- rhombohedral ScYLu2O6 (space group R32): MACE-MPA-0 (machine-learned potential) unit cell volume (hexagonal axes) 414.0 Å³, number of atoms in the cell 30, volume per atom 13.80 Å³
- orthorhombic lead carbonate (PbCO3) (space group Pmmn): hybrid DFT (HSE06) unit cell volume (10 atoms) 130.4 Å³, volume per atom 13.04 Å³
- cubic copper(I) oxide (Cu2O) (space group Pn-3m): revPBE unit cell volume 82.23 Å³, number of formula units Z 2
- monoclinic Fe2Ni2Pd3 (space group C2/m): DFT (r2SCAN) unit cell volume 183.0 Å³, number of atoms in the cell 14
- LaRhB (space group Pmma): DFT (r2SCAN) unit cell volume 875.0 Å³, number of formula units Z 16
- Si2P2O (space group I4/mmm): DFT-PBE unit cell volume 194.2 Å³, number of formula units Z 2
- Ni2Bi (space group Fd-3m): hybrid DFT (HSE06) unit cell volume 372.8 Å³, number of atoms in the cell 24
- orthorhombic Ti2N2ClBr (space group Pmm2): PET-MAD-S 1.6+D3(BJ) (machine-learned potential) unit cell volume (6 atoms) 104.3 Å³, volume per atom 17.39 Å³
- hexagonal indium monotelluride (InTe) (space group P6_3/mmc): DFT (LDA) unit cell volume 276.0 Å³, number of formula units Z 4
- Cs3IBr2 (space group P-6m2): DFT-PBE unit cell volume (6 atoms) 321.7 Å³
- tetragonal Ce2PdIn8 (space group P4/mmm): DFT-PBEsol unit cell volume 260.3 Å³, number of formula units Z 1
- tetragonal Sr2YCu3O6 (space group P4/mmm): DFT (r2SCAN) unit cell volume 164.8 Å³, number of atoms in the cell 12
- orthorhombic PbVO2(SeO3)F (space group Pbca): DFT-PBEsol unit cell volume (72 atoms) 1030 Å³
- alpha-cesium monoantimonide: DFT (r2SCAN) unit cell volume (16 atoms) 773.3 Å³, volume per atom 48.33 Å³
- monoclinic K3PrTm2Te6 (space group C2/m): r²SCAN+rVV10 unit cell volume (Z = 2) 843.8 Å³, volume per atom 35.16 Å³
- tetragonal CuRhO2 (space group I4_1/amd): revPBE unit cell volume 354.1 Å³, number of atoms in the cell 32, volume per atom 11.07 Å³
- tetragonal AuH4WNS4 (space group I-4): rVV10 unit cell volume 366.8 Å³, number of formula units Z 2, volume per atom 16.67 Å³
- Eu4Fe3B6 (space group R-3m): PBE+U unit cell volume (hexagonal axes, Z = 3) 571.7 Å³
- tetragonal KAlTe2 (space group I4/mcm): BEEF-vdW unit cell volume (Z = 4) 546.3 Å³
- TaW4H (space group Cmcm): r²SCAN+D4 unit cell volume 335.8 Å³, number of formula units Z 4
- monoclinic Al2B4N5As (space group Cm): rVV10 unit cell volume 310.5 Å³, number of formula units Z 2, volume per atom 12.94 Å³
- SrPtP (space group P63/mmc): r²SCAN+rVV10 unit cell volume 130.3 Å³, number of formula units Z 2
- hexagonal SmPdAs (space group P6_3mc): DFT (r2SCAN) unit cell volume 124.8 Å³, number of atoms in the cell 6
- CaBe2As2 (space group P-3m1): DFT-PBE unit cell volume (5 atoms) 89.25 Å³